1. Au1 Ba2 P3 (Fmmm): r2SCAN+rVV10 net magnetic moment 0.0 μB/atom
2. Ga1 Ni1 Sr6 (Amm2): r2SCAN meta-GGA net magnetic moment 0.0 μB/atom
3. Ti8VBi2 (C2/m): r2SCAN meta-GGA net magnetic moment 0.0 μB/atom
4. VSn2PtS8 (P-3m1), spins ferromagnetic: r2SCAN+rVV10 net magnetic moment 0.1 μB/atom